Computed values

Calculations on tetragonal Sr2Cu3InGa4 (space group P-4m2, no. 115) with DFT-r2SCAN yield an Im ε_inter at ħω = 3 eV of 8.5 and an Im ε_inter at ħω = 5 eV of 5.5.
Calculations on rhombohedral Sc4Pd2ZnAl (space group R-3m, no. 166) with DFT-r2SCAN yield an Im ε_inter at ħω = 0.5 eV of 61, an Im ε_inter at ħω = 0.75 eV of 19, an Im ε_inter at ħω = 1 eV of 9.7, an Im ε_inter at ħω = 1.25 eV of 9.0, an Im ε_inter at ħω = 1.5 eV of 8.2 and an Im ε_inter at ħω = 2 eV of 8.3.
With DFT-r2SCAN, we obtain for orthorhombic Ca2MgAu9Zn2 (space group C222, no. 21) an Im ε_inter at ħω = 3 eV of 6.5 and an Im ε_inter at ħω = 5 eV of 5.1.
With DFT-r2SCAN, we obtain for orthorhombic Zr6MoIr5 (space group Cmmm, no. 65) an Im ε_inter at ħω = 3 eV of 18 and an Im ε_inter at ħω = 5 eV of 13.
With DFT-r2SCAN, we obtain for MgIrGa3 (space group P21/m) an Im ε_inter at ħω = 3 eV of 17 and an Im ε_inter at ħω = 5 eV of 9.1.
Calculations on orthorhombic Rh2IrPt (space group Pmmm, no. 47) with DFT-r2SCAN yield an Im ε_inter at ħω = 3 eV of 14 and an Im ε_inter at ħω = 5 eV of 4.0.
Calculations on orthorhombic DyIrGe2 (space group Immm, no. 71) with DFT-r2SCAN yield an Im ε_inter at ħω = 3 eV of 14 and an Im ε_inter at ħω = 5 eV of 11.
With DFT-r2SCAN, we obtain for tetragonal Sr2Ag2Sn (space group P4/mbm, no. 127) an Im ε_inter at ħω = 3 eV of 6.8 and an Im ε_inter at ħω = 5 eV of 3.3.
With DFT-r2SCAN, we obtain for Y5ScCu6 (space group Immm) an Im ε_inter at ħω = 3 eV of 6.4 and an Im ε_inter at ħω = 5 eV of 8.3.
With DFT-r2SCAN, we obtain for orthorhombic ScRhIrZn (space group Pmmm, no. 47) an Im ε_inter at ħω = 0.5 eV of 53, an Im ε_inter at ħω = 0.75 eV of 22, an Im ε_inter at ħω = 1 eV of 18, an Im ε_inter at ħω = 1.25 eV of 15, an Im ε_inter at ħω = 1.5 eV of 16 and an Im ε_inter at ħω = 2 eV of 19.
With DFT-r2SCAN, we obtain for LaNi3As2 (space group C2/m) an Im ε_inter at ħω = 3 eV of 9.6 and an Im ε_inter at ħω = 5 eV of 8.4.
With r2SCAN+rVV10, we obtain for monoclinic TaPd2Se3 (space group P21/m, no. 11) an Im ε_inter at ħω = 0.5 eV of 34, an Im ε_inter at ħω = 0.75 eV of 16, an Im ε_inter at ħω = 1 eV of 9.7, an Im ε_inter at ħω = 1.25 eV of 7.0, an Im ε_inter at ħω = 1.5 eV of 6.9 and an Im ε_inter at ħω = 2 eV of 11.
Calculations on monoclinic ScZn11Ga (space group C2/m, no. 12) with DFT-r2SCAN yield an Im ε_inter at ħω = 0.5 eV of 60, an Im ε_inter at ħω = 0.75 eV of 42, an Im ε_inter at ħω = 1 eV of 43, an Im ε_inter at ħω = 1.25 eV of 40, an Im ε_inter at ħω = 1.5 eV of 42 and an Im ε_inter at ħω = 2 eV of 46.
With DFT-r2SCAN, we obtain for orthorhombic WNi4Ru (space group Cmmm, no. 65) an Im ε_inter at ħω = 3 eV of 23 and an Im ε_inter at ħω = 5 eV of 8.0.
Calculations on orthorhombic Zr6Ru5Ir (space group Immm, no. 71) with DFT-r2SCAN yield an Im ε_inter at ħω = 0.5 eV of 54, an Im ε_inter at ħω = 0.75 eV of 39, an Im ε_inter at ħω = 1 eV of 29, an Im ε_inter at ħω = 1.25 eV of 26, an Im ε_inter at ħω = 1.5 eV of 26 and an Im ε_inter at ħω = 2 eV of 19.
Calculations on orthorhombic CoRh2Al8 (space group Immm, no. 71) with DFT-r2SCAN yield an Im ε_inter at ħω = 0.5 eV of 50, an Im ε_inter at ħω = 0.75 eV of 39, an Im ε_inter at ħω = 1 eV of 29, an Im ε_inter at ħω = 1.25 eV of 24, an Im ε_inter at ħω = 1.5 eV of 23 and an Im ε_inter at ħω = 2 eV of 17.
With DFT-r2SCAN, we obtain for orthorhombic Y3Ru3Ga8 (space group Immm, no. 71) an Im ε_inter at ħω = 3 eV of 16 and an Im ε_inter at ħω = 5 eV of 10.
Calculations on orthorhombic Tl2BiSbS4 (space group Imma, no. 74) with r2SCAN+rVV10 yield an Im ε_inter at ħω = 0.5 eV of 1.9, an Im ε_inter at ħω = 0.75 eV of 2.6, an Im ε_inter at ħω = 1 eV of 3.9, an Im ε_inter at ħω = 1.25 eV of 5.5, an Im ε_inter at ħω = 1.5 eV of 8.6 and an Im ε_inter at ħω = 2 eV of 12.
Calculations on tetragonal WPt2Cu (space group P4/mmm, no. 123) with DFT-r2SCAN yield an Im ε_inter at ħω = 3 eV of 22 and an Im ε_inter at ħω = 5 eV of 8.1.
With DFT-r2SCAN, we obtain for rhombohedral La2P3 (space group R-3m, no. 166) an Im ε_inter at ħω = 3 eV of 13 and an Im ε_inter at ħω = 5 eV of 7.7.
Calculations on tetragonal Pt4AlSi (space group P4/mmm, no. 123) with DFT-r2SCAN yield an Im ε_inter at ħω = 3 eV of 9.7 and an Im ε_inter at ħω = 5 eV of 6.5.
Calculations on LaZn3Ge2 (space group C2/m) with DFT-r2SCAN yield an Im ε_inter at ħω = 0.5 eV of 69, an Im ε_inter at ħω = 0.75 eV of 54, an Im ε_inter at ħω = 1 eV of 43, an Im ε_inter at ħω = 1.25 eV of 31, an Im ε_inter at ħω = 1.5 eV of 26 and an Im ε_inter at ħω = 2 eV of 24.
Calculations on hexagonal Ti4InBiN2 (space group P-6m2, no. 187) with DFT-r2SCAN yield an Im ε_inter at ħω = 0.5 eV of 45, an Im ε_inter at ħω = 0.75 eV of 41, an Im ε_inter at ħω = 1 eV of 42, an Im ε_inter at ħω = 1.25 eV of 30, an Im ε_inter at ħω = 1.5 eV of 29 and an Im ε_inter at ħω = 2 eV of 18.
With DFT-r2SCAN, we obtain for Y2MgGa3 (space group Fmmm) an Im ε_inter at ħω = 3 eV of 15 and an Im ε_inter at ħω = 5 eV of 7.8.